Simulation summary

GeBiTe3 (R-3) | HSE06+D3 | volume of the unit cell (hexagonal axes): 1019 Å³ | number of formula units Z: 6
AlGaNP (Pmm2) | MACE-MPA-0 (machine-learned potential) | volume of the unit cell: 61.38 Å³ | number of formula units Z: 1
Zn2CuLaSi (Imm2) | DFT-r2SCAN | volume of the unit cell: 181.9 Å³ | number of formula units Z: 2
PaCsS3 (Cmcm) | r²SCAN+rVV10 | volume of the unit cell: 599.8 Å³ | number of atoms in the cell: 20 | volume per atom: 29.99 Å³
ordered Sc0.5Ga0.5N (R-3m) | SevenNet-l3i5 (machine-learned potential) | volume of the unit cell (hexagonal axes, 24 atoms): 256.7 Å³
ordered Mg0.25Zn0.75CN2 (C2) | DFT-HSE06 | volume of the unit cell: 435.8 Å³ | number of atoms in the cell: 32 | volume per atom: 13.62 Å³
Ca2SnGeS4 (Cm) | DFT-r2SCAN | volume of the unit cell: 377.3 Å³ | number of formula units Z: 2
Ta7V (Pmmm) | DFT-r2SCAN | volume of the unit cell: 140.4 Å³ | number of atoms in the cell: 8
Rb2Te5 (Cmcm) | r²SCAN+rVV10 | volume of the unit cell (28 atoms): 1084 Å³
ordered ZnS0.5Se0.5 (R3m) | SevenNet-0 (machine-learned potential) | volume of the unit cell (hexagonal axes, 12 atoms): 262.6 Å³
Al4GaP3As2 (Cm) | SevenNet-l3i5 (machine-learned potential) | volume of the unit cell: 435.9 Å³ | number of formula units Z: 2 | volume per atom: 21.80 Å³
CaLi2GeSe2S2 (Fmm2) | PET-OMAD-S (machine-learned potential) | volume of the unit cell (32 atoms): 656.4 Å³ | volume per atom: 20.51 Å³